Simulation summary

We ran r2SCAN+rVV10 on a-HfO2-Al2O3-ZrO2-SiO2 (molar ratio 46.6:13.6:27.3:12.5) (remark: a learned potential made the glass) and found that its mass density (ρ) is 6.291 g/cc, its modulus of elasticity is 131.764 GPa, its average cation coordination is 5.652, its bond length averaged over all bonds is 2.014 angstrom and its E_form is -3.501 eV per atom. We ran HSE06+D3 on copper(II) selenide (space group P63/mmc) and found that its calculated density is 6.11 g/cc and its E_compound − E_competing phases is 106 meV atom⁻¹. Measurements on CuSe (klockmannite, P63/mmc) find a density of 5.99 g/cm³ (natural mineral).